Calculated properties

With EAM (force field), we obtain for Co$_3$Ag$_2$Cu$_2$ (space group #107) a volume of 13.3 Å3/atom.
Calculations on PbSnZnSe$_3$ (space group #107) with r²SCAN yield a volume of 26.3 Å3/atom.